Compound & Space group & Method & Result \\
\hline
Mg38GeO40 & P2/m & HSE06 hybrid DFT & volume of the unit cell (79 atoms) 741.0 Å³ \\
VTa2NbO8 & Pm & PET-OMat-S (machine-learned potential) & volume of the unit cell (Z = 1) 146.9 Å³ \\
Cd$_5$SeTe$_4$ & No. 82 & DFT-LDA & volume of the unit cell 638.3 Å³; number of formula units Z 2; volume per atom 31.91 Å³ \\
LaYAgMg & No. 99 & r2SCAN meta-GGA & volume of the unit cell (4 atoms) 109.6 Å³ \\
Cu$_2$CdGeS$_2$Te$_2$ & No. 5 & DFT-LDA & volume of the unit cell (16 atoms) 364.3 Å³ \\
hcp Ag & P63/mmc & SCC-DFTB (tight binding) & volume of the unit cell (2 atoms) 38.59 Å³ \\
HfZrCl8 & P2 & r²SCAN+rVV10 & volume of the unit cell 269.3 Å³; number of atoms in the cell 10 \\
lautite (CuAsS) & No. 62 & r²SCAN+rVV10 & volume of the unit cell 228.1 Å³; number of formula units Z 4 \\
Ca$_2$InGa$_2$GeSi$_2$O$_{12}$F & No. 11 & r2SCAN meta-GGA & volume of the unit cell (42 atoms) 499.0 Å³; volume per atom 11.88 Å³ \\
GaAl$_2$NP$_2$ & No. 156 & DFT (PBE) & volume of the unit cell 103.8 Å³; number of atoms in the cell 6 \\
RbKNb2O6 & R3m & DFT (PBEsol) & volume of the unit cell (hexagonal axes) 393.8 Å³; number of formula units Z 3 \\
Au$_5$Ag$_6$Sb$_3$ & No. 156 & DFT (PBEsol) & volume of the unit cell (14 atoms) 263.8 Å³ \\